First-principles data

Calculations on HfNbGe (Pnma) with r2SCAN yield an E above hull of 0.0 meV atom⁻¹, an atomization energy per atom of 6.25 eV atom⁻¹, a DOS(EF) of 0.46 per eV per atom, a Sommerfeld parameter γ from the bare DOS at EF of 3.27 mJ/(mol K²), a calculated density of 10.46 g/cm^3 and an energy of formation including the spin-orbit interaction of -0.696 eV atom⁻¹. Calculations on MnNi6Ga (P4/mmm) with r2SCAN yield an E above hull of 4 meV atom⁻¹, an atomization energy per atom of 4.48 eV atom⁻¹, a DOS(EF) of 0.50 per eV per atom, a Sommerfeld parameter γ from the bare DOS at EF of 9.36 mJ/(mol K²) and a calculated density of 8.90 g/cm^3.